Calculated properties

## BaPd2S4 (P2_1/m), vacant sulfur site (Vac_S), Wyckoff position 2e at (0.8, 0.25, 0.51)
DD-RSH-CAM results
(0/+) thermodynamic transition level above the valence band edge: 0.53 eV
(0/+) thermodynamic transition level below the conduction band edge: 1.51 eV

## a-O-Al-Hf (25 at.% Al and 12.5 at.% Hf, balance O), nickel substituting for aluminum (Ni_Al), site-averaged
HSE06 results
remark: this method failed its lab check; a learned potential made the glass
(0/+) thermodynamic transition level above the valence band edge: 0.86 eV
(0/+) thermodynamic transition level below the conduction band edge: 4.87 eV
(−/0) thermodynamic transition level above the valence band edge: 1.91 eV
(−/0) thermodynamic transition level below the conduction band edge: 3.82 eV
(2−/−) thermodynamic transition level above the valence band edge: 4.97 eV
(2−/−) thermodynamic transition level below the conduction band edge: 0.76 eV

## AsSF (P2_1/m), fluorine interstitial (F_i)
HSE06 results
(−/+) thermodynamic transition level above the valence band edge: 1.16 eV
(−/+) thermodynamic transition level below the conduction band edge: 2.29 eV

## cubic BAs (F-43m), silicon substituting for boron (Si_B)
HSE06 results
remark: further charges may be stable
(0/+) thermodynamic transition level above the valence band edge: 1.79 eV
(0/+) thermodynamic transition level below the conduction band edge: 0.04 eV

## Ca3Al2As4 (C2/c), lithium substituting for calcium (Li_Ca), Wyckoff position 8f (0.12, 0.37, 0.98)
DD-RSH-CAM results
(−/0) thermodynamic transition level above the valence band edge: 0.01 eV
(−/0) thermodynamic transition level below the conduction band edge: 1.85 eV

## wurtzite GaN (P6_3mc), magnesium–calcium defect pair (Mg_Ga–Ca_Ga)
HSE06 results
(−/0) thermodynamic transition level above the valence band edge: 0.38 eV
(−/0) thermodynamic transition level below the conduction band edge: 2.81 eV
(2−/−) thermodynamic transition level above the valence band edge: 1.28 eV
(2−/−) thermodynamic transition level below the conduction band edge: 1.92 eV

## CaSiN2 (Pbca), vacant calcium site (Vac_Ca), Wyckoff 8c, x = 0.24, y = 0.51, z = 0.57
r2SCAN with HSE06 band edges results
(2−/−) thermodynamic transition level above the valence band edge: 0.83 eV
(2−/−) thermodynamic transition level below the conduction band edge: 3.91 eV

## cubic double perovskite Ba2MgWO6, praseodymium substituting for barium (Pr_Ba)
HSE06 results
remark: further charges may be stable; 4f levels left out
(0/+) thermodynamic transition level above the valence band edge: 3.81 eV
(0/+) thermodynamic transition level below the conduction band edge: 0.51 eV

## Hf2N2S (Immm), dysprosium substituting for hafnium (Dy_Hf)
r2SCAN with HSE06 band edges results
remark: 4f levels left out
(−/0) thermodynamic transition level above the valence band edge: 0.01 eV
(−/0) thermodynamic transition level below the conduction band edge: 3.19 eV

## CaB4O7 (Pmn2_1), calcium interstitial (Ca_i)
HSE06 results
remark: further charges may be stable
(+/2+) thermodynamic transition level above the valence band edge: 6.06 eV
(+/2+) thermodynamic transition level below the conduction band edge: 2.53 eV
(0/+) thermodynamic transition level above the valence band edge: 7.25 eV
(0/+) thermodynamic transition level below the conduction band edge: 1.34 eV

## BaPdTeO6 (P312), vacant oxygen site (Vac_O)
r2SCAN with HSE06 band edges results
(+/2+) thermodynamic transition level above the valence band edge: 0.70 eV
(+/2+) thermodynamic transition level below the conduction band edge: 2.62 eV
(0/+) thermodynamic transition level above the valence band edge: 1.68 eV
(0/+) thermodynamic transition level below the conduction band edge: 1.64 eV
(−/0) thermodynamic transition level above the valence band edge: 2.67 eV
(−/0) thermodynamic transition level below the conduction band edge: 0.64 eV

## MgZn3Se4 (I-42m), nitrogen substituting for selenium (N_Se)
HSE06 results
remark: further charges may be stable
(−/0) thermodynamic transition level above the valence band edge: 0.03 eV
(−/0) thermodynamic transition level below the conduction band edge: 2.65 eV

## CdZn3Se4 (Amm2), F on Se's site, site 2b at 0.5 0 0.86
r2SCAN+rVV10 with HSE06 band edges results
(−/+) thermodynamic transition level above the valence band edge: 1.59 eV
(−/+) thermodynamic transition level below the conduction band edge: 0.44 eV

## Ag2BeGeSe4 (I-4), germanium antisite on the beryllium site (Ge_Be)
DD-RSH-CAM results
remark: further charges may be stable
(0/2+) thermodynamic transition level above the valence band edge: 1.12 eV
(0/2+) thermodynamic transition level below the conduction band edge: 0.94 eV

## Ba2Ca(BO3)2 (C2/m), potassium substituting for barium (K_Ba)
r2SCAN with HSE06 band edges results
remark: further charges may be stable
(−/0) thermodynamic transition level above the valence band edge: 1.22 eV
(−/0) thermodynamic transition level below the conduction band edge: 4.68 eV

## GaAl2As3 (Cc), arsenic interstitial (As_i)
r2SCAN with HSE06 band edges results
remark: further charges may be stable
(+/3+) thermodynamic transition level above the valence band edge: 0.10 eV
(+/3+) thermodynamic transition level below the conduction band edge: 1.98 eV
(−/0) thermodynamic transition level above the valence band edge: 1.09 eV
(−/0) thermodynamic transition level below the conduction band edge: 0.99 eV

## ZrF4 (P2_1/c), vacant fluorine site (Vac_F), Wyckoff position 4e at (0.14, 0.66, 0.52)
HSE06 results
(0/+) thermodynamic transition level above the valence band edge: 7.20 eV
(0/+) thermodynamic transition level below the conduction band edge: 0.64 eV

## CdSbS2Cl (Pnma), lithium substituting for cadmium (Li_Cd)
HSE06 results
(−/0) thermodynamic transition level above the valence band edge: 0.05 eV
(−/0) thermodynamic transition level below the conduction band edge: 2.36 eV

## beta-Si3N4, zirconium substituting for silicon (Zr_Si)
HSE06 results
remark: some electrons of Zr_Si(-2) may be the host's own
(2−/−) thermodynamic transition level above the valence band edge: 5.14 eV
(2−/−) thermodynamic transition level below the conduction band edge: 0.64 eV

## BaAg2MgV2O8 (P-3), aluminum substituting for magnesium (Al_Mg)
DD-RSH-CAM results
(0/+) thermodynamic transition level above the valence band edge: 3.40 eV
(0/+) thermodynamic transition level below the conduction band edge: 2.40 eV

## tetragonal copper beryllium tin sulfide (Cu₂BeSnS₄) (I-42m, No. 121), samarium incorporated on the copper sublattice
r2SCAN with HSE06 band edges results
remark: further charges may be stable; 4f levels left out
(0/2+) thermodynamic transition level above the valence band edge: 0.67 eV
(0/2+) thermodynamic transition level below the conduction band edge: 0.48 eV

## monoclinic HfO2 (P21/c), La on Hf's site next to W on Hf's site
r2SCAN results
(+/2+) thermodynamic transition level above the valence band edge: -0.18 eV
(0/+) thermodynamic transition level above the valence band edge: 2.50 eV
(−/0) thermodynamic transition level above the valence band edge: 3.06 eV
(2−/−) thermodynamic transition level above the valence band edge: 4.33 eV

## rutile GeO2 (P42/mnm), Sb on Ge's site next to interstitial H
HSE06 results
remark: at or just beyond a band edge in HSE06
(0/2+) thermodynamic transition level above the valence band edge: 3.74 eV
(0/2+) thermodynamic transition level below the conduction band edge: 0.00 eV

## MgGe2O5 (P-1), magnesium antisite on the germanium site (Mg_Ge), Wyck. 1b, frac. coords. 0 0 0.5
HSE06 results
(2−/−) thermodynamic transition level above the valence band edge: 1.48 eV
(2−/−) thermodynamic transition level below the conduction band edge: 3.18 eV